Simulation summary

Calculations on Ga2AlN3 in P3m1, #156 with LDA yield a mean atomic volume of 10.9 A^3/atom. Calculations on TbBiTe3 in R3m, #160 with HSE06 (remark: 4f levels left out) yield a calculated minimum direct energy gap of 1.43 eV. Calculations on MoSBr in F-43m, #216 with HSE06 yield a calculated minimum direct energy gap of 1.80 eV. With PBE, we obtain for the (010) surface of PtNiSi2 in Pmc21 (17.6 Å film) a N(E) within ~0.2 eV of EF of 0.444 states/eV per atom. With r2SCAN, we obtain for ScHfTi2N4 in P3m1 a width of the transparency window above the lowest plasmon of 0.00 eV, a hyperbolic window width ΔE of 0.00 eV, a C*ab of 72, a CIE 1976 lightness (L*) of 86, a CIE a* of -2 and a CIE b* of 72. With r2SCAN, we obtain for Pd3TlPbS2 in R-3m, #166 an rms Fermi velocity of 2.97 10⁵ m/s and an ωp,mid/ωp,min of 1.0. Calculations on AlMoC2 in P-6m2 with PET-OMat-S (machine-learned potential) yield a B0 of 208 GPa. With rev-vdW-DF2, we obtain for MgHCl in P4/nmm a ΔEf of -1.04 eV/atom. With HSE06, we obtain for NaCa2AgSb2 in Pmn2_1, #31 a calculated energy gap of 1.04 eV. With PBE, we obtain for tripotassium phosphide in P6_3/mmc, #194 a mean atomic volume of 36.1 A^3/atom. Calculations on YAl2 in Fd-3m with PBE yield a mean atomic volume of 20.3 A^3/atom. With r2SCAN, we obtain for RbPdAuCl4 in P4/mmm, #123 a crystallographic density Dx of 3.80 g/cm^3, a decomposition energy (negative if stable) of 192 meV/atom, a cohesive energy Ec of 2.79 eV/atom and an electronic density of states at the Fermi level N(EF) of 0.16 per eV per atom. With LDA, we obtain for KYS2 in R-3m, #166 a CBM effective mass of 0.51 m0. Calculations on magnesium imide in P4/nmm, #129 with vdW-DF-cx yield a net spin moment of 0.00 Bohr magnetons per atom. With PET-MAD-S 1.6 (machine-learned potential), we obtain for Ti2HfC3 in I4/mmm (remark: without LO-TO splitting) a top zone-centre optical mode of 661 cm^-1. With PET-OMat-S (machine-learned potential), we obtain for NaCd4P3 in R-3m, #166 a lowest zone-center optical phonon frequency (negative if imaginary) of 14.38 cm^-1. Calculations on Al3PSb2 in I-4m2, #119 (under +3.38% shear between [001] and [100]) with PBEsol yield a CBM effective mass of 0.17 m0. Calculations on Fe2Hf2Ta2O11 in P-1, #2 with PBE yield a maximum local magnetic moment of 3.25 Bohr magnetons, a net magnetization of 0.00 T and an energy change from FM to the most stable non-FM ordering of -58 meV per magnetic atom. Calculations on L12 TiPd3 with r2SCAN yield a lowest zone-center optical phonon frequency (negative if imaginary) of 138.8 cm^-1. With r2SCAN, we obtain for lithium magnesium germanate in P2_1/c, #14 a net spin moment of 0.00 Bohr magnetons per atom. Calculations on CsMn2Be2As3 in P4mm with r2SCAN+rVV10 yield a net spin moment of 0.00 Bohr magnetons per atom. With r2SCAN, we obtain for NiRhO4 in P2/m, #10 a net spin moment of 0.00 Bohr magnetons per atom. With r2SCAN, we obtain for anti-Ruddlesden-Popper Ba4Sb2O an electronic contribution to the dielectric constant from r2SCAN of 8.00. Calculations on SnO2 in P42/nmc with HSE06+D3 yield a calculated minimum direct energy gap of 3.13 eV, a crystallographic density Dx of 7.54 g/cm^3 and a decomposition energy (negative if stable) of 174 meV/atom. Measurements on SnO2 (P42/mnm) find a band gap of 3.47 eV (298 K). Measurements on SnO2 (cassiterite, P42/mnm) find a density of 7.02 g/cm³. With r2SCAN+rVV10, we obtain for TiIrBi in F-43m, #216 a ΔEf of -0.55 eV/atom. With PBEsol, we obtain for ZrNi3 in Pm-3m, #221 a ΔEf of -0.46 eV/atom. Calculations on La2BrClF4 in R3m, #160 with PBEsol ΔSCF yield a Stokes shift of Ce(III) luminescence of 0.65 eV and an energy depth of the 5d state of trivalent cerium below the conduction-band edge of 1.14 eV. Calculations on CsCaFeTe3 in Cmcm, #63 with HSE06 yield a calculated energy gap of 1.68 eV. Calculations on Mg2IrH3 in Fmmm with PBEsol yield a crystallographic density Dx of 6.14 g/cm^3 and an electronic density of states at the Fermi level N(EF) of 0.11 per eV per atom. Calculations on NaLi3Cl4 in Pm-3m, #221 with r2SCAN yield a mean atomic volume of 18.1 A^3/atom. With r2SCAN+rVV10, we obtain for Pm3Ac2S4 in P-3m1, #164 a mean atomic volume of 27.2 A^3/atom. Calculations on Na3In2RhS6 in C2/m, #12 with r2SCANh yield a calculated energy gap of 2.65 eV.